Computed values

Within r2SCAN meta-GGA, Ba$_2$LaTaO$_6$ (Fm-3m, no. 225) is found to have an E_above_hull of 24 meV/atom, a cohesive energy of the solid of 6.65 eV/atom, a crystal density of 6.97 g/cc and a formation energy with SOC of -3.351 eV/atom.
Ca$_2$Ni$_3$RhP$_4$ (P-4m2, no. 115) was studied in r2SCAN meta-GGA, where its ΔH$_f$ equals -0.91 eV/atom.
ScMn$_6$Ge$_6$(10-10) surface (P6/mmm, no. 191) (terminated by ScMn$_2$Ge$_2$ over 2 Ge and, on the other side, terminated by 2 Ge over 4 Mn) was studied in r2SCAN meta-GGA, where its mean surface excess energy per unit area equals 1.44 J/m2 and its mean tensile surface stress τ (in-plane average) equals 0.2 N/m.
InAl$_4$P$_4$Sb (R3m, no. 160) (under uniaxial strain of -1.5% in the [11-20] direction) was studied in PET-OMat-S (machine-learned potential) (remark: without LO-TO splitting), where its top zone-centre optical mode equals 441 cm^-1.